First-principles data

Q: What does VASP (PBEsol with hybrid band edges) give for beryllium-doped GaAs with a dopant concentration of 10^18.45 cm⁻³, grown at 830 °C and anion share 0.4?
A: The log10 of the free hole concentration p in cm⁻³ is 18.45, the log₁₀ of the concentration of compensating charges in cm⁻³ is 14.24 and the supersaturation (μ − μ_sat) is -0.647 eV.

Task: estimate the HSE (33% exact exchange) defect energies in mass action result for ZnTe doped to 10^18.06 cm⁻³ with arsenic, grown at 1000 °C in 10^−1 bar of hydrogen with the anion chemical potential a fraction 0.48 of the way from the anion-poor to the anion-rich limit, and subsequently annealed at 500 °C.
Answer: log10 of the free hole concentration p in cm⁻³ 17.91 and log₁₀ of the concentration of compensating charges in cm⁻³ 13.46

Q: What does VASP (PBEsol with hybrid band edges) give for CuGaSe2, doped with 10^20.7 cm⁻³ Zn, grown at 650 °C with anion share 1 and copper share 1?
A: The log10 of the free hole concentration p in cm⁻³ is 17.54, the acceptor level E_A is 0.0408 eV, the log₁₀ of the concentration of compensating charges in cm⁻³ is 20.28 and the supersaturation (μ − μ_sat) is -0.188 eV.

Q: What does VASP (PBEsol with hybrid band edges) give for silicon–germanium containing 45% germanium and 10^15.1 gallium atoms/cm³, annealed at 675 °C following growth at 700 °C in a hydrogen ambient of 10^−2 bar?
A: The log10 of the free hole concentration p in cm⁻³ is 15.10 and the solid solubility as log10(atoms/cm³) is 19.79.